DFT results

We ran vdW-DF2 on tetragonal Al₂Ru [I4/mmm, no. 139] and found that its cell volume V is 89.60 Å³ and its number of formula units Z is 2. We ran r2SCAN meta-GGA on trigonal TaBe₂N₃ [P3̄m1, no. 164] and found that its cell volume V (Z = 1) is 55.38 Å³.